DFT results

| formula | symmetry | method | result |
|---|---|---|---|
| TiMoGaC | P6̄m2, no. 187 | r2SCAN | 4p-projected electron count per Ga site in the occupied bands 2.2; E_F-referenced center of mass of the occupied Ga 4p partial DOS -3.23 eV; 2p-projected electron count per C site in the occupied bands 3.2; E_F-referenced center of mass of the occupied C 2p partial DOS -4.75 eV |
| Sc4HfAg | P4/mmm | r2SCAN | 3d-projected electron count per Sc site in the occupied bands 1.8; E_F-referenced center of mass of the occupied Sc 3d partial DOS -0.96 eV; 5d-projected electron count per Hf site in the occupied bands 3.2; E_F-referenced center of mass of the occupied Hf 5d partial DOS -1.11 eV; 4d-projected electron count per Ag site in the occupied bands 9.8; E_F-referenced center of mass of the occupied Ag 4d partial DOS -5.29 eV |
| C16H18ClNO2S | P-1 | r2SCAN+rVV10 | 2p-projected electron count per N site in the occupied bands 3.8; normalized first moment of the occupied N 2p projected density of states about the VBM -5.26 eV; 3p-projected electron count per S site in the occupied bands 2.7; normalized first moment of the occupied S 3p projected density of states about the VBM -4.93 eV; 3p-projected electron count per Cl site in the occupied bands 5.1; normalized first moment of the occupied Cl 3p projected density of states about the VBM -2.98 eV |
| Y₁₀Ga₃Te₃ | P6̄2m, no. 189 | r2SCAN | 4d-projected electron count per Y site in the occupied bands 2.1; E_F-referenced center of mass of the occupied Y 4d partial DOS -1.84 eV; 4s-projected electron count per Ga site in the occupied bands 1.2; E_F-referenced center of mass of the occupied Ga 4s partial DOS -6.10 eV; 4p-projected electron count per Ga site in the occupied bands 2.6; E_F-referenced center of mass of the occupied Ga 4p partial DOS -1.43 eV |
| CaMg₆Zr | P6̄m2, no. 187 | r2SCAN | 4d-projected electron count per Zr site in the occupied bands 4.0; E_F-referenced center of mass of the occupied Zr 4d partial DOS -0.93 eV |
| La2Pd12P7 | P-3 | r2SCAN | 5d-projected electron count per La site in the occupied bands 2.3; E_F-referenced center of mass of the occupied La 5d partial DOS -3.10 eV; 4f-projected electron count per La site in the occupied bands 0.2; E_F-referenced center of mass of the occupied La 4f partial DOS -2.50 eV; 4d-projected electron count per Pd site in the occupied bands 9.2; E_F-referenced center of mass of the occupied Pd 4d partial DOS -3.67 eV |
| RuPt8 | I4/mmm | r2SCAN | 4d-projected electron count per Ru site in the occupied bands 7.0; E_F-referenced center of mass of the occupied Ru 4d partial DOS -3.26 eV; 5d-projected electron count per Pt site in the occupied bands 8.9; E_F-referenced center of mass of the occupied Pt 5d partial DOS -3.51 eV |
| Sc₃Ag₂ | P4/mmm, no. 123 | r2SCAN | 3d-projected electron count per Sc site in the occupied bands 1.8; E_F-referenced center of mass of the occupied Sc 3d partial DOS -1.33 eV; 4d-projected electron count per Ag site in the occupied bands 9.7; E_F-referenced center of mass of the occupied Ag 4d partial DOS -5.35 eV |